Simulation summary

formula & symmetry & method & remark & result \\
\hline
Li-Cu-Ga compound Li2Cu7Ga3 & No. 139 & r2SCAN & - & shear modulus 42 GPa; Young's modulus 111 GPa \\
PtIrS4 (platinum iridium sulfide) & No. 12 & r²SCAN+rVV10 & metallic, and in good metals electrons carry most of the heat & bulk over shear modulus 1.67; longitudinal sound speed 4.06 km/s; transverse sound speed 2.34 km/s; mean sound speed 2.60 km/s; Debye temperature 299 K; minimum lattice thermal conductivity 0.72 W/(m K) \\
Sr4AmTi5O15 (strontium americium titanium oxide) & No. 12 & r²SCAN+U & - & mean Bader basin volume (Sr) 15.6 Å³; mean Bader basin volume (Am) 18.2 Å³; mean Bader basin volume (Ti) 6.6 Å³; mean Bader basin volume (O) 12.4 Å³ \\
Fe6CoSi (iron cobalt silicide) & No. 123 & r²SCAN + spin-orbit coupling & - & magnetic anisotropy constant 0.24 MJ/m³; magnetic anisotropy energy 0.020 meV per magnetic atom; magnetic anisotropy field 0.28 T; magnetic hardness parameter 0.25; bound on the energy product 423 kJ/m³; spin magnetisation 2.17 T \\